Calculated properties

crystal	space group	case	theory	result
MoO5U	C2/c	-	r²SCAN+U	effective density of valence states at 300 K 8.3e+19 per cm³; distance to the next valence band of its spin 0.12 eV; distance to the valence top of the other spin 2.02 eV
Al3Sc7	Immm	-	r2SCAN	energy of formation -0.33 eV per atom
Cd3In3P3SSe2	Cm	P = 1 GPa	PBEsol	computed band gap 0.61 eV
Br6Li2Ru	P-31m	2D sheet, 1L	PBEsol+DMFT	largest lasting moment of a d shell in the paramagnet 1.775 μB; largest instantaneous moment of a d shell 2.162 μB